Calculated properties

| Compound | Space group | Functional | Effective mass of electrons at an angle of 15° to the normal of the ab plane [m₀] | Electron effective mass at 15° from the a axis [m₀] |
|---|---|---|---|---|
| Ba₁₂FeSi₃S₂₀ | Pm | r2SCAN+rVV10 | 1.3 | 13 |